Computed values

| Formula | Symmetry | Method | Magnetic moment [μB/atom] |
|---|---|---|---|
| BaCuP | P6_3/mmc | r2SCAN meta-GGA | 0.00 |
| Ca2O6SnTi | P2_1/c | r2SCAN meta-GGA | 0.00 |
| GeMnOsV | F-43m | r2SCAN meta-GGA | 0.00 |
| As2Cs2LaNa | P4_2/nmc | r2SCAN meta-GGA | 0.00 |
| Hf2O7Y2 | Cc | r2SCAN meta-GGA | 0.00 |
| Hf2NaS4 | P2/m | r2SCAN+rVV10 | 0.00 |
| NbTaW | I4mm | r2SCAN meta-GGA | 0.00 |
| BeF4Li2 | Pbam | r2SCAN meta-GGA | 0.00 |
| Bi2Br4O2Pt | C2/m | r2SCAN+rVV10 | 0.00 |
| Cu2S4SnZn | Pmn2_1 | r2SCAN+rVV10 | 0.00 |
| Be13Th | Fm-3c | r2SCAN meta-GGA | 0.00 |
| Ba2LaNbO6 | R-3 | r2SCAN meta-GGA | 0.00 |
| LiPSe2 | Cc | HSE06 hybrid DFT | 0.00 |
| YCl3 | R-3 | r2SCAN+D4 | 0.00 |
| K2O9Si4 | P2_12_12_1 | r2SCAN meta-GGA | 0.00 |
| MgMnN2 | I-42d | r2SCAN meta-GGA | 0.00 |
| rutile O2Ru | - | r2SCAN meta-GGA | 0.00 |
| BrClIRb | P2_1/m | r2SCAN+rVV10 | 0.00 |
| C4Mg2N2Zr5 | P-3m1 | r2SCAN meta-GGA | 0.00 |
| B6CrMo2 | P6/mmm | r2SCAN meta-GGA | 0.00 |
| Li2Rh3Sr | P6/mmm | r2SCAN meta-GGA | 0.00 |
| C2InO6Rb | R-3 | HSE06 hybrid DFT | 0.00 |
| Ag2HfS3 | Cmce | r2SCAN meta-GGA | 0.00 |
| ordered CsSnBr0.5Cl2.5 | Pc | r2SCAN+rVV10 | 0.00 |
| Ba2Cl2CuO2 | I4/mmm | r2SCAN+rVV10 | 0.00 |
| Cl3CsPb | Imma | r2SCAN+rVV10 | 0.00 |
| Cl2MoO2 | Fmm2 | DFT (PBE) | 0.00 |
| KTlI2 | P-6m2 | r2SCAN meta-GGA | 0.00 |
| AlAuNb | P6_3/mmc | r2SCAN+rVV10 | 0.00 |
| ISV | P2_1/m | r2SCAN+rVV10 | 0.67 |
| BaP2PbSe6 | Pc | r2SCAN+rVV10 | 0.00 |
| Co2Fe2O11Sr5 | Aea2 | r2SCAN+U | 0.00 |